We ran r2SCAN meta-GGA on Cr3RhIr4 in I4/mmm and found that its single-crystal elastic constant C11 is 425 GPa, its single-crystal elastic constant C12 is 177 GPa, its single-crystal elastic constant C13 is 179 GPa, its single-crystal elastic constant C33 is 393 GPa, its single-crystal elastic constant C44 is 217 GPa and its single-crystal elastic constant C66 is 219 GPa.